First-principles data

InSiAsO6 in P312 / r²SCAN+rVV10 / density-of-states mass of the electrons 0.30 mₑ / density-of-states mass of the holes 10.84 mₑ / electrons' least distance to the next band, among the states near their edge 3.61 eV / electron mass in the lightest direction 0.30 mₑ / electron mass in the heaviest direction 0.32 mₑ / distance from the electrons' edge to the other spin's 0.00 eV